Computed values

Q: What does r²SCAN give for La3CoIn3Si2 in P-62m, no. 189?
A: The shear modulus G is 46.2 GPa, the Young's modulus E is 114 GPa, the Poisson's ratio is 0.23, the density ρ is 6.74 g/cm^3, the bulk modulus (K) is 70.6 GPa and the AU is 0.39.

Q: What does r²SCAN give for Ca2MgMoO6 in P-1?
A: The shear modulus G is 51 GPa and the Young's modulus E is 134 GPa.

Experimentally, Ca2P2O7 (phase not stated) has a density of 3.09 g/cm³ (288 to 298 K).
Task: estimate the r²SCAN result for Ca2P2O7 in C2/m.
Answer: shear modulus G 46.7 GPa, Young's modulus E 121 GPa, Poisson's ratio 0.30, density ρ 2.94 g/cm^3, bulk modulus (K) 98.4 GPa and AU 1.8

Task: estimate the r²SCAN+rVV10 result for Bi3In3Se8 in R-3m, no. 166.
Answer: shear modulus G 8.8 GPa, Young's modulus E 24.9 GPa, Poisson's ratio 0.42, density ρ 6.35 g/cm^3, bulk modulus (K) 51.1 GPa and AU 0.47

Task: estimate the r²SCAN result for Sc3Ag4 in I4/mmm, no. 139.
Answer: shear modulus G 40.9 GPa, Young's modulus E 106 GPa, Poisson's ratio 0.30, density ρ 6.89 g/cm^3, bulk modulus (K) 87.7 GPa and AU 1.4

Task: estimate the r²SCAN+rVV10 result for C4H12AlF5N10 in Fdd2.
Answer: shear modulus G 12.8 GPa, Young's modulus E 34.4 GPa, Poisson's ratio 0.34, density ρ 1.94 g/cm^3, bulk modulus (K) 34.8 GPa and AU 0.67

When Li5AlO4 (phase not stated) is measured, the density is 2.22 g/cm³.
Q: What does r²SCAN give for pentalithium aluminate (Li5AlO4) in Pbca, no. 61?
A: The shear modulus G is 59.4 GPa, the Young's modulus E is 146 GPa, the Poisson's ratio is 0.23, the density ρ is 2.29 g/cm^3, the bulk modulus (K) is 88.7 GPa and the AU is 0.11.

Q: What does r²SCAN give for BaSrRh2N2 in P-4m2, no. 115?
A: The shear modulus G is 46.1 GPa, the Young's modulus E is 120 GPa, the Poisson's ratio is 0.31, the density ρ is 6.52 g/cm^3, the bulk modulus (K) is 95.9 GPa and the AU is 2.3.

Task: estimate the r²SCAN result for Sc4CoPt2 in R-3m, no. 166.
Answer: shear modulus G 48.4 GPa, Young's modulus E 127 GPa, Poisson's ratio 0.31, density ρ 7.87 g/cm^3, bulk modulus (K) 111 GPa and AU 0.40

Task: estimate the r²SCAN result for wadeite (K2ZrSi3O9).
Answer: shear modulus G 41 GPa and Young's modulus E 103 GPa

Q: What does r²SCAN give for Y2ZrO5 in C2/c?
A: The shear modulus G is 53 GPa and the Young's modulus E is 142 GPa.

Task: estimate the r²SCAN+rVV10 result for Ca5BiP2 in I4/mcm, no. 140.
Answer: shear modulus G 34.1 GPa, Young's modulus E 81.3 GPa, Poisson's ratio 0.19, density ρ 3.61 g/cm^3, bulk modulus (K) 43.8 GPa and AU 0.09

Q: What does r²SCAN give for CuPtF6 in P-1, no. 2?
A: The shear modulus G is 18.2 GPa, the Young's modulus E is 48.2 GPa, the Poisson's ratio is 0.32, the density ρ is 6.38 g/cm^3, the bulk modulus (K) is 42.3 GPa and the AU is 1.6.

Q: What does r²SCAN give for Ca15OsO16 in P4/mmm, no. 123?
A: The shear modulus G is 81 GPa and the Young's modulus E is 200 GPa.

Task: estimate the r²SCAN result for CsKHfO3 in Pnma, no. 62.
Answer: shear modulus G 21 GPa and Young's modulus E 55 GPa

Task: estimate the r²SCAN result for beta-plumbic oxide in P42/mnm, no. 136.
Answer: shear modulus G 49 GPa